Ca2TaVO6 (calcium tantalum vanadium oxide) in P-1 by r²SCAN+U → largest spin moment within a sphere 1.49 μB